HfGeSe in P4/nmm / HSE06+SOC / undoped conductivity σ along lattice vector a divided by scattering time τ at 600 K: 180 ×10¹⁸ per Ω m s / undoped conductivity σ along lattice vector a divided by scattering time τ at 900 K: 250 ×10¹⁸ per Ω m s / intrinsic σ/τ along c at 900 K: 32 ×10¹⁸ per Ω m s